{"formula": "orthorhombic Pt3Ge2(001) on top of orthorhombic iron diphosphide (010)", "xc": "r2SCAN+rVV10", "shortest distance across the interface [angstrom]": 2.27, "interface dipole Δ [eV]": -0.34}
{"formula": "cubic lanthanum monotelluride (100) on top of polar orthorhombic zirconia(100)", "xc": "r2SCAN+rVV10", "shortest distance across the interface [angstrom]": 2.30, "interface dipole Δ [eV]": -0.67}
{"formula": "hexagonal molybdenum mononitride (10-10) on top of tetragonal BaCu2O2(001)", "xc": "r2SCAN+rVV10", "shortest distance across the interface [angstrom]": 2.71}
{"formula": "tetragonal Hf3Te2(001) on top of tetragonal platinum(II) sulfide (110)", "xc": "r2SCAN+rVV10", "shortest distance across the interface [angstrom]": 2.55, "interface dipole Δ [eV]": -1.69}